Formula; Space group; System; Method; Remark; Result; experiment
YPd2Ge2; I4/mmm, tetragonal; -; r2SCAN-L; -; density of states within about 0.2 eV of the Fermi energy 0.524 states/eV per atom; -
ScGaAl2N4; P-42m; +1.5% biaxial strain in the (001) plane; PBEsol; -; "elastic strain energy 2.982 meV atom⁻¹; direction-averaged in-plane stress σip (positive for tension) 2.740 GPa"; -
Cs2NaVBr6; Fm-3m, cubic; -; r2SCAN+U+rVV10; -; spontaneous magnetization 0.073 T; -
Ta4Cr3Fe; Pmmm; -; r2SCAN; -; atomic volume 14.6 A^3/atom; -
β-SbO2; C2/c; -; r2SCAN; -; net spin moment 0.00 μ_B/atom; -
CdZn4Se4Te; R3m; +0.8% biaxial strain in the (11-20) plane; HSE06; -; calculated energy gap 0.57 eV; -
YScGe2; Pmc21, orthorhombic; -; r2SCAN; -; "volume-normalised absorption cross-section of a small spherical particle in water over 400–700 nm 12 μm²/μm³; volume-normalised absorption cross-section of a small spherical particle in water over 700–1350 nm 7.2 μm²/μm³"; -
Sr2In3Ge; Cm, monoclinic; -; r2SCAN; -; "mean atoms-in-molecules (AIM) charge on Sr 1.32 e; mean atoms-in-molecules (AIM) charge on In -0.51 e; mean atoms-in-molecules (AIM) charge on Ge -1.11 e"; -
HfZr; Pmma; -; r2SCAN; -; formation energy from the elements 0.01 eV atom⁻¹; -
K2HfF6; C2/c, monoclinic; -; r2SCAN; -; εs 7.8; -
Cd4Zn3S5Te2; R3m, rhombohedral; 3 GPa; Stillinger-Weber (force field); -; atomic volume 23.9 A^3/atom; -
Cu2V6O15; P-1, triclinic; -; r2SCAN; -; "calculated density 4.20 g/cm^3; formation energy ΔEcp relative to the most competing phases -7 meV atom⁻¹; cohesion energy 5.70 eV atom⁻¹; electronic DOS g(EF) 0.16 per eV per atom"; -
CsBaUSe4; Cmcm; -; r2SCAN+rVV10; -; net spin moment 0.00 μ_B/atom; -
tetragonal GeP; -; -; r2SCAN; -; "ħω_p,a 9.8 eV; plasma energy along the c axis 3.1 eV"; -
NaInI4; I-4, tetragonal; -; MACE-MPA-0 (machine-learned potential); -; wavenumber of the lowest-lying optical phonon at the Brillouin zone centre (negative if imaginary) 25.07 1/cm; -
C2Cl6Zn; P21/c; at 2 GPa; r2SCAN+rVV10; -; electron effective mass m* 1.42 m₀; -
alpha-BaCu2S2; -; -; r2SCAN; -; "energy above hull (E_hull) 9 meV atom⁻¹; cohesion energy 4.27 eV atom⁻¹; calculated density 5.67 g/cm^3"; -
Hg2Pb4SeTe5; P3m1, trigonal; -; PBEsol; without LO-TO splitting; highest phonon wavenumber at q = 0 (without LO–TO splitting) 134 1/cm; -
BiOSe; I4/mmm, tetragonal; conduction electrons; r2SCAN + SOC; The undoped crystal's own electrons and holes change the coefficient by 10 μV/K or more up to 10¹⁸ per cm³ at 600 K and up to 10¹⁹ at 900 K, and the second set's often at heavier doping and lower temperature too. Those values hang on the gap, and on giving electrons and holes the same relaxation time. r2SCAN usually makes a gap too narrow. HSE06 gives these bands a gap of 0.86 eV; "thermopower S with 1e+18 carriers/cm³ at 600 K -331 uV/K; thermopower S with 1e+19 carriers/cm³ at 600 K -358 uV/K; thermopower S with 1e+20 carriers/cm³ at 600 K -178 uV/K; thermopower S with 1e+21 carriers/cm³ at 600 K -51 uV/K"; -
Cs2LaU3O12; R-3m; -; r2SCAN; -; "resistivity–mean free path product along the worst axis 98.3 ×10⁻¹⁶ Ω m²; charge-current spin polarization Pj -87 %"; -
Fe3Si; P4/mmm; -; r2SCAN; -; formation energy from the elements -0.14 eV atom⁻¹; Fe3Si (Fm-3m): formation enthalpy -93.8 kJ/mol (298 K)
Cu2SiTe2Se; Cmc21, orthorhombic; -; HSE06; -; calculated energy gap 1.01 eV; -
I-42d SiO2(001) on F-43m BAs(110); -; -; r2SCAN+rVV10; -; "shortest film–substrate distance 1.43 Å; interface dipole potential step ΔV -0.14 eV"; -
K2CeCu2Se4; C2/m, monoclinic; -; r2SCAN+rVV10; -; formation energy from the elements -1.27 eV atom⁻¹; -